First-principles data

Formula & Space group & Method & Lightness (L*) & a* (CIELAB colour) & Colour coordinate b* & Colour coordinate C* (CIELAB) \\
\hline
BaAu₃Si (barium gold silicide) & R3m & r2SCAN & 72 & 11 & 9 & 15 \\